Calculated properties

4H-SiC (space group P63mc), Co on C's site, site 2a at 0 0 0.19 / r2SCAN with HSE06 band edges / emission bandwidth at 300 K for hole capture by a center of charge 0: 0.50 eV
ZnPd6V (space group P4/mmm) / r2SCAN / V/N: 14.5 Å3/atom